DFT results

formula, symmetry, system, measured, theory, remark, result
B19 MoIr, -, temp. 300 K, -, r2SCAN, "metallic, and in good metals electrons carry most of the heat; the lattice part leaves out scattering by electrons, so may be too high", electronic thermal conductivity κe at 300 K estimated using the Wiedemann-Franz law 64 W m-1 K-1; κph ∥ a 18 W m-1 K-1; phonon thermal conductivity along b 30 W m-1 K-1; c-axis phonon thermal conductivity kph 14 W m-1 K-1
Ru2CuAl3, Cmmm, -, -, r2SCAN, "metallic, and in good metals electrons carry most of the heat", electronic thermal conductivity κe at 300 K estimated using the Wiedemann-Franz law 51 W m-1 K-1; B/G 1.75; longitudinal sound velocity vL 6.77 km/s; transverse sound velocity 3.85 km/s; Debye velocity 4.28 km/s; Debye temperature 541 K; glass limit of κ_lat 1.4 W m-1 K-1
MgPt6Al, "P4/mmm, tetragonal", -, -, r2SCAN, "metallic, and in good metals electrons carry most of the heat", electronic thermal conductivity κe at 300 K estimated using the Wiedemann-Franz law 38 W m-1 K-1; B/G 2.47; longitudinal sound velocity vL 4.52 km/s; transverse sound velocity 2.32 km/s; Debye velocity 2.60 km/s; Debye temperature 314 K; glass limit of κ_lat 0.84 W m-1 K-1
Zr2SnC MAX phase, P63/mmc, -, -, r2SCAN, "metallic, and in good metals electrons carry most of the heat", electronic thermal conductivity κe at 300 K estimated using the Wiedemann-Franz law 43 W m-1 K-1; B/G 1.58; longitudinal sound velocity vL 5.92 km/s; transverse sound velocity 3.47 km/s; Debye velocity 3.85 km/s; Debye temperature 437 K; glass limit of κ_lat 1.0 W m-1 K-1
BaZnGa, "C2/m, monoclinic", -, -, r2SCAN, "metallic, and in good metals electrons carry most of the heat", Wiedemann–Franz estimate of the electron thermal conductivity in PBEsol at 300 K 8.3 W m-1 K-1; B/G 2.02; longitudinal sound velocity vL 3.10 km/s; transverse sound velocity 1.69 km/s; Debye velocity 1.89 km/s; Debye temperature 187 K; glass limit of κ_lat 0.40 W m-1 K-1
SrAu4In, "F-43m, cubic", -, -, r2SCAN, "metallic, and in good metals electrons carry most of the heat", Wiedemann–Franz estimate of the electron thermal conductivity in PBEsol at 300 K 12 W m-1 K-1; B/G 6.11; longitudinal sound velocity vL 2.91 km/s; transverse sound velocity 1.07 km/s; Debye velocity 1.21 km/s; Debye temperature 130 K; glass limit of κ_lat 0.37 W m-1 K-1
LaNiAl, "C2/m, monoclinic", -, "LaNiAl (phase not stated): Debye temperature = 228 K (calorimetric, heat capacity)", r2SCAN, "metallic, and in good metals electrons carry most of the heat", electronic thermal conductivity κe at 300 K estimated using the Wiedemann-Franz law 17 W m-1 K-1; B/G 2.02; longitudinal sound velocity vL 4.36 km/s; transverse sound velocity 2.38 km/s; Debye velocity 2.65 km/s; Debye temperature 287 K; glass limit of κ_lat 0.67 W m-1 K-1
barium pernitride (BaN2), "C2/c, monoclinic", -, -, r2SCAN, "metallic, and in good metals electrons carry most of the heat", electronic thermal conductivity κe at 300 K estimated using the Wiedemann-Franz law 50 W m-1 K-1; B/G 1.91; longitudinal sound velocity vL 4.40 km/s; transverse sound velocity 2.44 km/s; Debye velocity 2.72 km/s; Debye temperature 306 K; glass limit of κ_lat 0.74 W m-1 K-1
SrCa3Si4, Pmm2, -, -, r2SCAN, "metallic, and in good metals electrons carry most of the heat", electronic thermal conductivity κe at 300 K estimated using the Wiedemann-Franz law 16 W m-1 K-1; B/G 1.39; longitudinal sound velocity vL 6.23 km/s; transverse sound velocity 3.78 km/s; Debye velocity 4.17 km/s; Debye temperature 427 K; glass limit of κ_lat 0.90 W m-1 K-1